formula  symmetry  case  functional  result
Y2SbTe  R3m, No. 160  -  r²SCAN+rVV10  volume 30 Å³ per atom
K2MgMoO2(PO4)2  P1, No. 1  -  DFT (r2SCAN)  heat of formation -2.5 eV/atom
Mn3Pt  P63/mmc, No. 194  -  PBEsol+DMFT  largest screened d-shell local moment in the paramagnetic phase 0.254 μB; maximum equal-time d-shell moment 2.072 μB; mass enhancement m*/m 1.439
Mg2VIr3  Cmmm, No. 65  -  DFT (r2SCAN)  ε″ (interband, 3 eV) 27; ε″ (interband, 5 eV) 9.4
Si5O(PO4)6  R-3, No. 148  point defect C_O, site 18f at 0.08 0.87 0.14  r²SCAN with HSE06 band edges  (2+/0) thermodynamic transition level above the valence band edge 2.61 eV; (2+/0) thermodynamic transition level below the conduction band edge 5.23 eV; (0/-) thermodynamic transition level above the valence band edge 4.63 eV; (0/-) thermodynamic transition level below the conduction band edge 3.22 eV; (-/2-) thermodynamic transition level above the valence band edge 4.63 eV; (-/2-) thermodynamic transition level below the conduction band edge 3.21 eV
Sn2Si3C3  Pm  on the lattice of Ge2Si3C3  PET-OMat-S (machine-learned potential)  frequency of the lowest Γ-point optical mode (negative values denote imaginary frequencies) 63.45 1/cm
PdSeO4  C2/c, No. 15  -  DFT (r2SCAN)  Pd 4d PDOS per atom integrated over occupied states 8.5; DOS-weighted average of E − E_VBM over occupied Pd 4d states -1.43 eV; Se 4p PDOS per atom integrated over occupied states 1.4; DOS-weighted average of E − E_VBM over occupied Se 4p states -7.06 eV; O 2p PDOS per atom integrated over occupied states 4.8; DOS-weighted average of E − E_VBM over occupied O 2p states -4.14 eV
zinc-blende InP  -  O_P–C_P center  hybrid DFT (HSE06)  complex binding energy (> 0 is attractive) for C_P′ + O_P• → (C_P–O_P)× 0.49 eV
Ra2SrPuO6  P21/c, No. 14  -  r²SCAN+U  largest spin magnetic moment in an atom-centered sphere 2.14 μB; relative energy of the lowest-lying non-altermagnetic spin structure (lowest altermagnet taken as zero) -1.9 meV per magnetic atom
Rb4SnSiS6  Cm  -  r²SCAN+rVV10  n-type DOS effective mass 1.2 m₀; 300 K effective density of conduction-band states NC 3.2e+19 cm^-3; spacing of the two lowest CBs 0.80 eV; effective mass (holes) 10 m₀; hole DOS mass mdh 6.6 m₀; effective density of states at the valence band edge at 300 K 4.2e+20 cm^-3
MgSi2O5  Cmcm, No. 63  -  MACE-MPA-0 (machine-learned potential)  volume 10 Å³ per atom
tetragonal BaO2 (001)/cubic PbTiO3 (100) heterointerface  -  -  r²SCAN+rVV10 with HSE06 band edges  valence band offset Ev(BaO2) − Ev(PbTiO3) 0.14 eV; conduction band offset Ec(BaO2) − Ec(PbTiO3) 1.29 eV
R-3m Sb(01-15) on Pm-3m BaZrO3(100)  -  -  r²SCAN+rVV10  shortest interatomic distance across the interface 2.05 angstrom; interface dipole (ID) 1.64 eV
Sc4Os7Ge6  Im-3m, No. 229  -  r²SCAN, from the optical spectrum  conduction-electron plasma energy 2.43 eV
double perovskite La2NiRuO6  -  neutral point defect V_La, La-rich  r²SCAN+U  change in total magnetic moment 3 μB
Ca3Pd4In4  Immm, No. 71  -  DFT (r2SCAN)  elastic shear modulus 20.0 GPa; Young's modulus 55.1 GPa; Poisson's ratio (μ) 0.38; density 6.79 g cm⁻³; K 75.0 GPa; universal anisotropy factor AU 1.9